Computed values

Within AM05, Ga4AlBN6 (space group R3) is found to have a unit cell volume (hexagonal axes) of 364.7 Å³ and a number of atoms in the cell of 36. ScGaO3 (space group P63/mmc) was studied in optB86b-vdW, where its unit cell volume (Z = 2) equals 111.5 Å³. Sn2GeSi (space group I-42d) was studied in r2SCAN, where its unit cell volume equals 447.2 Å³, its number of formula units Z equals 4 and its volume per atom equals 27.95 Å³. hexagonal AgKSe (space group P63/mmc, no. 194) was studied in r2SCAN, where its unit cell volume (6 atoms) equals 163.7 Å³. Within r2SCAN+rVV10, orthorhombic Ca3InSb3 (space group Pnma, no. 62) is found to have a unit cell volume of 854.6 Å³ and a number of formula units Z of 4. tetragonal Ag2Si2Sr (space group I4/mmm, no. 139) was studied in LDA, where its unit cell volume equals 190.3 Å³, its number of formula units Z equals 2 and its volume per atom equals 19.03 Å³. Within r2SCAN, tetragonal CCuFeY2 (space group P4/mmm, no. 123) is found to have a unit cell volume (Z = 1) of 90.15 Å³. Within MACE-MPA-0 (machine-learned potential), monoclinic AlAs6GaIn4 (space group Cm, no. 8) is found to have a unit cell volume of 662.3 Å³ and a number of formula units Z of 2. Within PBEsol, chalcopyrite CuGaSe2 (space group I-42d) is found to have a unit cell volume (16 atoms) of 347.4 Å³. Within r2SCAN, orthorhombic Co6NiPd (space group Pmm2, no. 25) is found to have a unit cell volume of 90.32 Å³ and a number of formula units Z of 1. Within MACE-MPA-0 (machine-learned potential), Pb2SiGeO6 (space group Fm-3m) is found to have a unit cell volume of 456.3 Å³ and a number of atoms in the cell of 40. AgMg8Hg7Te16 (space group P-4) was studied in r2SCAN, where its unit cell volume (Z = 1) equals 1100 Å³. Rb4TeHI (space group I4mm) was studied in PET-MAD-S 1.6+D3(BJ) (machine-learned potential), where its unit cell volume equals 551.4 Å³ and its number of formula units Z equals 2. rhombohedral LaNiO3 (space group R-3c, no. 167) was studied in MACE-MPA-0 (machine-learned potential), where its unit cell volume (hexagonal axes, 30 atoms) equals 356.3 Å³ and its volume per atom equals 11.88 Å³. Within r2SCAN, trigonal LaSn2 (space group P-3m1, no. 164) is found to have a unit cell volume of 91.69 Å³, a number of formula units Z of 1 and a volume per atom of 30.56 Å³. Within r2SCAN, tetragonal CrN3NbV (space group I4mm, no. 107) (remark: doubtful) is found to have a unit cell volume (12 atoms) of 116.3 Å³ and a volume per atom of 9.689 Å³.